First-principles data

| formula | space group | functional | result |
|---|---|---|---|
| Gd$_{2}$Cr$_{2}$C$_{3}$ | C2/m, monoclinic | r2SCAN | field gradient Vzz (Gd) -16.5 ×10²¹ V/m²; field gradient's asymmetry (Gd) 0.70; quadrupole coupling size (Gd) 508 MHz; highest NQR line (Gd) 274 MHz; field gradient Vzz (Cr) 1.42 ×10²¹ V/m²; field gradient's asymmetry (Cr) 0.36 |
| PdPt$_{9}$In$_{2}$ | P4/mmm, tetragonal | r2SCAN | field gradient Vzz (Pd) -2.61 ×10²¹ V/m²; field gradient's asymmetry (Pd) 0.00; quadrupole coupling size (Pd) 41.7 MHz; highest NQR line (Pd) 12.5 MHz; field gradient Vzz (In) -0.78 ×10²¹ V/m²; field gradient's asymmetry (In) 0.00 |
| LaPdAgSn$_{2}$ | P4/nmm, tetragonal | r2SCAN | field gradient Vzz (La) 5.90 ×10²¹ V/m²; field gradient's asymmetry (La) 0.00; quadrupole coupling size (La) 29.4 MHz; highest NQR line (La) 6.29 MHz; field gradient Vzz (Pd) -1.17 ×10²¹ V/m²; field gradient's asymmetry (Pd) 0.00 |
| triclinic WHg$_2$Br$_8$ | P-1 | r²SCAN+rVV10 | field gradient Vzz (W) 22.9 ×10²¹ V/m² |
| Ti$_{2}$PdPt | Cmmm, orthorhombic | r2SCAN | field gradient Vzz (Ti) 1.54 ×10²¹ V/m²; field gradient's asymmetry (Ti) 0.57; quadrupole coupling size (Ti) 9.19 MHz; highest NQR line (Ti) 1.90 MHz; field gradient Vzz (Pd) -1.16 ×10²¹ V/m² |
| Bi$_{3}$SbSe$_{6}$ | P2$_{1}$/m, monoclinic | r²SCAN+rVV10 | field gradient Vzz (Sb) -16.7 ×10²¹ V/m²; field gradient's asymmetry (Sb) 0.14; quadrupole coupling size (Sb) 220 MHz; highest NQR line (Sb) 65.6 MHz |
| SrAu$_{2}$InAl | I-4m2, tetragonal | r2SCAN | field gradient Vzz (Sr) 4.38 ×10²¹ V/m²; field gradient's asymmetry (Sr) 0.00; quadrupole coupling size (Sr) 32.3 MHz; highest NQR line (Sr) 5.39 MHz; field gradient Vzz (In) -2.63 ×10²¹ V/m²; field gradient's asymmetry (In) 0.00 |
| ordered PtIn$_{0.5}$Ga$_{1.5}$ | Pmc2$_{1}$, orthorhombic | r2SCAN | field gradient Vzz (In) 4.12 ×10²¹ V/m²; field gradient's asymmetry (In) 0.34; quadrupole coupling size (In) 76.9 MHz; highest NQR line (In) 12.7 MHz |
| MnPuF$_{6}$ | Fm-3m, cubic | r²SCAN+U | field gradient Vzz (Mn) 0.00 ×10²¹ V/m²; field gradient Vzz (F) 7.57 ×10²¹ V/m²; field gradient's asymmetry (F) 0.05 |
| ZrNbSnC | P-3m1 | r2SCAN | field gradient Vzz (Zr) 3.87 ×10²¹ V/m²; field gradient's asymmetry (Zr) 0.00; quadrupole coupling size (Zr) 16.5 MHz; highest NQR line (Zr) 4.94 MHz; field gradient Vzz (Nb) 0.86 ×10²¹ V/m²; field gradient's asymmetry (Nb) 0.00 |
| C$_{10}$H$_{9}$N | P2$_{1}$/c, monoclinic | r²SCAN+rVV10 | field gradient Vzz (N) -9.59 ×10²¹ V/m²; field gradient's asymmetry (N) 0.27; quadrupole coupling size (N) 4.74 MHz; highest NQR line (N) 3.88 MHz |
| LaBiTe | Pnma, orthorhombic | r²SCAN+rVV10 | field gradient Vzz (La) 3.07 ×10²¹ V/m²; field gradient's asymmetry (La) 0.87; quadrupole coupling size (La) 15.3 MHz; highest NQR line (La) 3.01 MHz; field gradient Vzz (Bi) -92.8 ×10²¹ V/m²; field gradient's asymmetry (Bi) 0.08 |
| Sn4GeSe6 | Cc | r²SCAN+rVV10 | field gradient Vzz (Ge) -3.66 ×10²¹ V/m²; field gradient's asymmetry (Ge) 0.49; quadrupole coupling size (Ge) 17.4 MHz; highest NQR line (Ge) 2.84 MHz |
| Ta$_{5}$Nb$_{2}$Ni$_{6}$ | R-3m, rhombohedral | r2SCAN | field gradient Vzz (Nb) -2.75 ×10²¹ V/m²; field gradient's asymmetry (Nb) 0.00; quadrupole coupling size (Nb) 21.3 MHz; highest NQR line (Nb) 3.54 MHz; field gradient Vzz (Ni) 0.79 ×10²¹ V/m²; field gradient's asymmetry (Ni) 0.56 |
| Co3RuAl4 | P4/mmm | r2SCAN | field gradient Vzz (Ru) 2.38 ×10²¹ V/m²; field gradient's asymmetry (Ru) 0.91; quadrupole coupling size (Ru) 26.5 MHz; highest NQR line (Ru) 7.12 MHz |
| HfNbMnFe | P4mm, tetragonal | r2SCAN | field gradient Vzz (Fe) -0.64 ×10²¹ V/m²; field gradient's asymmetry (Fe) 0.00 |
| Ag2CuTaS4 | Pmn21 | r2SCAN | field gradient Vzz (Ag) -4.36 ×10²¹ V/m²; field gradient's asymmetry (Ag) 0.97; field gradient Vzz (Cu) 1.86 ×10²¹ V/m²; field gradient's asymmetry (Cu) 0.07; quadrupole coupling size (Cu) 9.90 MHz; highest NQR line (Cu) 4.96 MHz |
| Ta$_{3}$Mn$_{8}$Si | P3m1, trigonal | r2SCAN | field gradient Vzz (Si) -1.77 ×10²¹ V/m²; field gradient's asymmetry (Si) 0.75 |
| TlBa$_{2}$Cr$_{2}$F$_{11}$ | I4/mmm, tetragonal | r²SCAN+U | field gradient Vzz (Cr) 0.67 ×10²¹ V/m²; field gradient's asymmetry (Cr) 0.00; quadrupole coupling size (Cr) 2.44 MHz; highest NQR line (Cr) 1.22 MHz |
| ErZnAl | P63/mmc | r2SCAN | field gradient Vzz (Zn) 5.69 ×10²¹ V/m²; field gradient's asymmetry (Zn) 0.00; quadrupole coupling size (Zn) 16.8 MHz; highest NQR line (Zn) 5.04 MHz; field gradient Vzz (Al) 2.36 ×10²¹ V/m²; field gradient's asymmetry (Al) 0.00 |
| Ac$_{3}$Ni$_{2}$ScO$_{9}$ | P-3m1, trigonal | r²SCAN+U | field gradient Vzz (Ni) 0.20 ×10²¹ V/m²; field gradient's asymmetry (Ni) 0.00; quadrupole coupling size (Ni) 0.775 MHz; highest NQR line (Ni) 0.387 MHz; field gradient Vzz (Sc) -0.46 ×10²¹ V/m²; field gradient's asymmetry (Sc) 0.00 |
| Cs$_{2}$BeHfSe$_{4}$ | Fddd, orthorhombic | r²SCAN+rVV10 | field gradient Vzz (Cs) 5.65 ×10²¹ V/m²; field gradient's asymmetry (Cs) 0.73; quadrupole coupling size (Cs) 0.469 MHz; highest NQR line (Cs) 0.095 MHz; field gradient Vzz (Be) -0.075 ×10²¹ V/m²; field gradient's asymmetry (Be) 0.05 |
| LiMgInF6 | P42nm | r2SCAN | field gradient Vzz (Li) -0.046 ×10²¹ V/m²; field gradient's asymmetry (Li) 0.31; quadrupole coupling size (Li) 0.044 MHz; highest NQR line (Li) 0.022 MHz; field gradient Vzz (Mg) 0.61 ×10²¹ V/m²; field gradient's asymmetry (Mg) 0.40 |
| Ag$_{5}$Au$_{6}$Al | Cmmm, orthorhombic | r2SCAN | field gradient Vzz (Al) -0.34 ×10²¹ V/m²; field gradient's asymmetry (Al) 0.29; quadrupole coupling size (Al) 1.20 MHz; highest NQR line (Al) 0.355 MHz |
| gallium niobate | C2/m, monoclinic | r2SCAN | field gradient Vzz (Ga) 1.98 ×10²¹ V/m²; field gradient's asymmetry (Ga) 0.03; quadrupole coupling size (Ga) 8.17 MHz; highest NQR line (Ga) 4.09 MHz; field gradient Vzz (Nb) -3.01 ×10²¹ V/m²; field gradient's asymmetry (Nb) 0.42 |
| Na3Mg(CO3)(PO4) | P21/m | r2SCAN | field gradient Vzz (P) 0.32 ×10²¹ V/m²; field gradient's asymmetry (P) 0.46 |
| TlPb$_{2}$Cl$_{6}$ | P4$_{2}$/mnm, tetragonal | r²SCAN+rVV10 | field gradient Vzz (Tl) 3.57 ×10²¹ V/m²; field gradient's asymmetry (Tl) 0.55; field gradient Vzz (Pb) 7.40 ×10²¹ V/m²; field gradient's asymmetry (Pb) 0.09 |
| AuIn | Pnma, orthorhombic | r2SCAN | field gradient Vzz (In) -3.74 ×10²¹ V/m²; field gradient's asymmetry (In) 0.19; quadrupole coupling size (In) 69.8 MHz; highest NQR line (In) 11.6 MHz |
| Rh$_{4}$Zn$_{3}$Sn | P4/mmm, tetragonal | r2SCAN | field gradient Vzz (Rh) -2.03 ×10²¹ V/m²; field gradient's asymmetry (Rh) 0.92; field gradient Vzz (Sn) 0.94 ×10²¹ V/m²; field gradient's asymmetry (Sn) 0.00 |
| Hf$_{2}$SnP | P6$_{3}$/mmc, hexagonal | r2SCAN | field gradient Vzz (P) 0.35 ×10²¹ V/m²; field gradient's asymmetry (P) 0.00 |
| TlAc4I5 | C2/m | r²SCAN+rVV10 | field gradient Vzz (Tl) 3.16 ×10²¹ V/m²; field gradient's asymmetry (Tl) 0.37 |
| C12H22ClNO4 | P21 | r²SCAN+rVV10 | field gradient Vzz (N) 2.50 ×10²¹ V/m²; field gradient's asymmetry (N) 0.89; quadrupole coupling size (N) 1.24 MHz; highest NQR line (N) 1.20 MHz; field gradient Vzz (Cl) -2.59 ×10²¹ V/m²; field gradient's asymmetry (Cl) 0.51 |